r2SCAN+rVV10 gives Fm-3m TiN(100) on P42/mnm RuO2(100) a work of separation of 2.98 J m⁻², a minimum atom–atom distance between film and substrate of 1.82 Å and a V_CPD of -2.86 eV. DFT-r2SCAN gives La4PdGa12 in Im-3m, no. 229 a V/N of 21 Å3/atom. DFT-HSE06 predicts that BiInTe in P21/m has a calculated band gap Eg of 0.9 eV. DFT-r2SCAN predicts that GdYP2 in R-3m, no. 166 has a calculated band gap Eg of 0.0 eV. MACE-MPA-0 (machine-learned potential) gives Au substituting for Ag in Co7Ag in P1 (1 in 4) a substitution energy of -0.5 eV. DFT (LDA) predicts that Sc2HfCu in P4/mmm, no. 123 has a lowest zone-centre optic mode frequency (negative when imaginary) of 110.6 cm-1. r2SCAN+rVV10 predicts that Mg4CdTe5 in P21, no. 4 has a calculated density of 4.18 g/cm³, a decomposition energy ΔEd (compound minus competing phases) of 2 meV per atom and an atomisation energy per atom of 3.02 eV/atom. DFT-r2SCAN predicts that BaB2S4 in Cc, no. 9 (calculated at 300 K) has a median vg (heat carriers, lowest-κ direction) of 2.0 km/s and a τ_median of heat carriers along the axis of smallest κ of 9.1 ps. DFT-r2SCAN predicts that a (1 1 0)-oriented antiperovskite Fe3SnC surface in Pm-3m, no. 221 (top layer a half layer of Fe, then FeSnC) has an E_surf of 1.5 J m⁻². DFT-r2SCAN gives Ba4MnCuSi6 in Fmm2 (remark: not the ground state) a density of states N(E) averaged over approximately EF ± 0.4 eV of 0.423 states/eV per atom, an electron spin polarization in an energy window around EF of -24.37 %, a shear modulus (VRH average) of 40.63 GPa, a Young's modulus (Voigt–Reuss–Hill average) of 97.67 GPa, a maximum local spin moment of 4.047 μ_B and a Poisson's ratio (Voigt–Reuss–Hill average) of 0.202. MACE-MPA-0 (machine-learned potential) predicts that a (1 0 0)-oriented TiV5 surface in Cmmm, no. 65 (d_slab = 6.4 Å) has an E_surf of 2.2 J m⁻². r2SCAN shifted to the HSE06 gap predicts that GdYS2F2 in P4mm, no. 99 has a static refractive index n(0) of 2.33, a clamped-ion dielectric permittivity ε(∞) of 5.43, a refractive index n (λ = 589 nm) of 2.44, a birefringence Δn at long wavelengths of 0.183, a Δn at 589 nm of 0.241 and a direct absorption edge (α = 1 μm⁻¹) of 2.67 eV. HSE12s predicts that Zn3Al in Pm-3m, no. 221 has a density of states N(E) averaged over approximately EF ± 0.4 eV of 0.272 states/eV per atom. DFT-r2SCAN gives Na10CaSn12 in I-43m a rate of change of the band gap with pressure of 23.8 meV/GPa, a calculated band-gap deformation potential dE_g/d ln V of -0.56 eV, a calculated logarithmic volume derivative of the minimum direct bandgap of -0.60 eV and a bulk modulus of elasticity of 23.6 GPa. DFT-r2SCAN predicts that Sr2Ag4GaAl3 in P-4m2, no. 115 has a mean Bader effective charge QB of Sr of 1.39 e, a mean Bader effective charge QB of Ag of -1.32 e, a mean Bader effective charge QB of Ga of -0.11 e and a mean Bader effective charge QB of Al of 0.87 e. r2SCAN+rVV10 with HSE06 band edges gives monolayer SnS contacted by TaSe2 (remark: this method failed a lab check: a barrier's change between two contacts, against spectra) an electron Schottky barrier of 1.88 eV and a hole Schottky barrier of 0.259 eV.